Simulation summary

tungsten molybdenum silicide (WMoSi₂) [P2₁/m, monoclinic] / PET-OMat-S (machine-learned potential) / formation energy per atom -0.21 eV atom⁻¹
OsGaAl [Fdd2] / HSEsol / formation energy per atom -0.52 eV atom⁻¹
RbAlCl4 [Pnma] / r2SCAN+rVV10 / formation energy per atom -2.10 eV atom⁻¹
intermetallic TiV₂W [Immm, orthorhombic] / HSE06 / formation energy per atom 0.04 eV atom⁻¹
TlMoO₂(PO₄) [Fddd, orthorhombic] / r2SCAN / formation energy per atom -2.07 eV atom⁻¹
potassium rhenium bromide (KReBr₆) [R3̄, rhombohedral] / LDA (remark: doubtful: it includes the strain energy of another functional's geometry) / formation energy per atom -1.10 eV atom⁻¹
KRhAs₂O₇ [P1̄, triclinic] / r2SCAN / formation energy per atom -1.38 eV atom⁻¹
FeAl₀.₂₃₃Si₀.₇₆₇ [Pm3̄m, cubic], random solid solution / r2SCAN / formation energy per atom -0.29 eV atom⁻¹
U8Al23 [P4/mmm], no spin / r2SCAN / formation energy per atom -0.01 eV atom⁻¹
lanthanum indium telluride (La₃InTe₆) [R3m, rhombohedral] / r2SCAN+D3(BJ) / formation energy per atom -1.37 eV atom⁻¹
C₁₂H₃₈B₄N₂O₆ [P1̄, triclinic] / r2SCAN+rVV10 / formation energy per atom -0.32 eV atom⁻¹
intermetallic TlSnBi [P3m1, trigonal] / HSE06 (remark: doubtful: it includes the strain energy of another functional's geometry) / formation energy per atom 0.10 eV atom⁻¹
In₃BP₄ [Pmm2, orthorhombic] / r2SCAN / formation energy per atom -0.18 eV atom⁻¹
intermetallic BaNiAuSn₂ [P4/nmm, tetragonal] / r2SCAN / formation energy per atom -0.51 eV atom⁻¹
Y₈As₃Se₄ [C2/m, monoclinic] / r2SCAN+rVV10 / formation energy per atom -1.85 eV atom⁻¹
intermetallic MnZn₁₂ [Im3̄, cubic] / SevenNet-l3i5 (machine-learned potential) / formation energy per atom 0.01 eV atom⁻¹
lithium lanthanum aluminum telluride (Li₂LaAlTe₄) [P2/m, monoclinic] / WC (remark: doubtful: it includes the strain energy of another functional's geometry) / formation energy per atom -0.91 eV atom⁻¹
strontium iridium silicide (SrIr₆Si₄) [P6̄m2, hexagonal] / r2SCAN / formation energy per atom -0.77 eV atom⁻¹
CsLi₇(P₂O₇)₂ [P1̄, triclinic] / r2SCAN / formation energy per atom -2.54 eV atom⁻¹
CdTiTeO₆ [P312, trigonal] / HSE06 / formation energy per atom -1.78 eV atom⁻¹
NbRh2Al [P4/mmm] / r2SCAN / formation energy per atom -0.84 eV atom⁻¹
rubidium lithium ruthenium bromide (Rb₂LiRuBr₆) [C2/m, monoclinic] / r2SCAN+rVV10 / formation energy per atom -1.33 eV atom⁻¹
thallium indium gallium chloride (TlIn₂GaCl₄) [P2/m, monoclinic] / r2SCAN+rVV10 / formation energy per atom -0.92 eV atom⁻¹
intermetallic La₂Ir₂Au [Immm, orthorhombic] / r2SCAN / formation energy per atom -0.76 eV atom⁻¹
ZrSi2 [Cmcm] / r2SCAN0 / formation energy per atom -0.70 eV atom⁻¹; vs expt.: formation enthalpy = -159 kJ/mol (C49, 298 K)
CaCoGe2 [Cmcm] / r2SCAN / formation energy per atom -0.41 eV atom⁻¹
barium cerium uranium nitride (Ba₃Ce₂UN₆) [C2/m, monoclinic] / r2SCAN / formation energy per atom -1.33 eV atom⁻¹
intermetallic FeCo₂Al₃ [P4/mmm, tetragonal] / r2SCAN / formation energy per atom -0.43 eV atom⁻¹
CaAg2Ge [Cm] / r2SCAN / formation energy per atom -0.30 eV atom⁻¹
intermetallic Ta₂NbMo₅ [C2/m, monoclinic] / MACE-MPA-0 (machine-learned potential) / formation energy per atom -0.09 eV atom⁻¹
intermetallic Zr₄Ti₂MoBi [Amm2, orthorhombic] / PBEsol / formation energy per atom -0.06 eV atom⁻¹
niobium molybdenum selenide (NbMoSe₄) [C2/m, monoclinic] / MS-B86bl (remark: doubtful: it includes the strain energy of another functional's geometry) / formation energy per atom -0.69 eV atom⁻¹